CoPd2Al3 (P-3m1); LAK; mean density of states in a window of roughly ±0.4 eV centred on E_F: 0.549 states/eV per atom
HfSi6 (Cmcm); r2SCAN meta-GGA; mass per unit volume: 4.29 g/cc; ΔE vs. competing phases: 163 meV per atom; cohesive energy (E_coh): 4.99 eV atom⁻¹; DOS at the Fermi level: 0.29 per eV per atom
Ir₇Sn (Fm3̄m, No. 225); GGA-PBEsol (remark: without LO-TO splitting); ω_max(Γ): 225 cm-1
P63/mmc Sm(0001) on C2/m AlNbO4(001); r2SCAN+rVV10 (remark: this method failed a lab check: work of separation); interfacial work of separation: 1.55 J/m^2